| Crystal | Symmetry | Functional | γ_el [mJ/(mol K²)] |
|---|---|---|---|
| RuNi₃Co₂ | P3m1 | PBEsol+DMFT | 60.18 |
| NbCo₃NiAg | Cc | PBEsol+DMFT | 32.652 |